Computed values

formula, space group, method, result
MgNa2Sb2Zn, P-4m2, AM05, volume of the conventional unit cell 157.8 Å³; number of atoms in the cell 6; volume per atom 26.31 Å³
Br8Cu2In, C2/m, r²SCAN+rVV10, volume of the conventional unit cell (22 atoms) 671.4 Å³; volume per atom 30.52 Å³
N4Na6W, P42/nmc, r²SCAN, volume of the unit cell 315.9 Å³; number of atoms in the cell 22
AlCdInTe4, I-4, PBE, unit cell volume (14 atoms) 494.9 Å³
Fe2MgNi3Sb3, I-4m2, r²SCAN, conventional cell volume (18 atoms) 307.3 Å³
MgOsSi, Fdd2, r²SCAN, unit-cell volume (24 atoms) 334.6 Å³; volume per atom 13.94 Å³
BaCuF2O2Sr, Cmcm, r²SCAN, cell volume V (28 atoms) 436.4 Å³
AgAu6In2, P42/mnm, PBEsol, conventional cell volume 319.2 Å³; number of atoms in the cell 18